Computed values

Ga12Rb2Se13 (Amm2) was studied in r2SCAN+rVV10, where its volume of the unit cell (108 atoms) equals 2847 Å³ and its volume per atom equals 26.36 Å³.

Within PET-OMat-S (machine-learned potential), GeSi3Ti3V (Pm) is found to have a volume of the unit cell (8 atoms) of 118.5 Å³ and a volume per atom of 14.81 Å³.

Within DFT-r2SCAN, As4Ba3Cu4 (C2/m) is found to have a volume of the unit cell of 522.1 Å³ and a number of atoms in the cell of 22.

Ag4Cu (Immm) was studied in DFT-r2SCAN, where its volume of the unit cell equals 161.8 Å³, its number of atoms in the cell equals 10 and its volume per atom equals 16.18 Å³.